compound & space group & theory & remark & result \\
\hline
Al2InP3 & Cmc21, No. 36 & G0W0 with the Wannier-Mott model (from r²SCAN) & estimated for the indirect exciton, with the direct one at 2.97 eV, and with the binding by the Wannier-Mott model & computed E_g^opt (G0W0+BSE) 2.76 eV \\
CrCeSbO6 & P-31c, No. 163 & r²SCAN+U & - & average on-site plus induced spin moment μ_s per Cr 3 Bohr magnetons \\
K2TlPaS4 & P2/m & r²SCAN+rVV10 & - & valence-band hole effective mass at an angle of 7° to c 0.41 m_0; hole effective mass along [010] 0.89 m_0; valence-band hole effective mass at an angle of 7° to the reciprocal axis a* 3.5 m_0 \\
RuFeHfSi & F-43m, No. 216 & DFT-r2SCAN & - & energy above hull (E_hull) 198 meV atom⁻¹; energy of cohesion 6.04 eV/atom; theoretical density 11.07 g cm⁻³; heat of formation with spin-orbit effects included -0.552 eV/atom \\